Simulation summary

Ga2AlInO4 (space group R-3m), 2/2 superlattice by r²SCAN → crystal density 5.906 g/cm³, average nearest-neighbor distance 2.022 Å, cell parameter a 2.991 Å, cell length c 75.16 Å, avg. distance from Al to its 6 NNs 1.961 Å, avg. distance from In to its 6 NNs 2.121 Å